Calculated properties

According to r2SCAN, CsYCdSe3 in R3m, No. 160 has a unit cell volume (hexagonal axes) of 565.7 Å³, a number of formula units Z of 3 and a volume per atom of 31.43 Å³.
At the r²SCAN+D4 level, KNa2AgO2 in I4mm, No. 107 shows a unit cell volume of 215.9 Å³ and a number of formula units Z of 2.
At the LDA level, ScPtAs in F-43m shows a unit cell volume (Z = 4) of 220.6 Å³.
According to r2SCAN, Au2SbI in C2/m, No. 12 has a unit cell volume of 498.7 Å³ and a number of atoms in the cell of 16.
According to r2SCAN, Pd9SnBi2 in P4/mmm, No. 123 has a unit cell volume (Z = 1) of 202.2 Å³.
According to PBEsol, TaSiC2 in P63mc, No. 186 has a unit cell volume (8 atoms) of 97.65 Å³.
At the r2SCAN level, La2MoN3 in Immm, No. 71 shows a unit cell volume (Z = 2) of 190.2 Å³.
According to PBEsol, Ti7VN8 in Fm-3m, No. 225 has a unit cell volume (64 atoms) of 587.5 Å³.
According to PBEsol, WO3 in P4/nmm, No. 129 has a unit cell volume (8 atoms) of 111.5 Å³ and a volume per atom of 13.94 Å³.
At the PBEsol level, RbNaSe in P4/nmm, No. 129 shows a unit cell volume of 182.3 Å³ and a number of atoms in the cell of 6.
At the PET-OMAD-S (machine-learned potential) level, Pt2CdGa3 in Pn-3m shows a unit cell volume (12 atoms) of 221.1 Å³.
According to r²SCAN+rVV10, CsCu2SbCl6 in R-3 has a unit cell volume (hexagonal axes, 30 atoms) of 944.4 Å³.
At the PBE level, CaSi(BO3)2 in Ibam, No. 72 shows a unit cell volume of 470.8 Å³ and a number of atoms in the cell of 40.
At the r²SCAN+rVV10 level, LiMg2AlTe4 in I-42m, No. 121 shows a unit cell volume (16 atoms) of 505.6 Å³.
At the AM05 level, Cu2Co2PtNi in P4/mmm, No. 123 shows a unit cell volume (Z = 1) of 69.33 Å³ and a volume per atom of 11.56 Å³.
At the r2SCAN level, cubic perovskite AgMgF3 in Pm-3m shows a unit cell volume (5 atoms) of 59.80 Å³.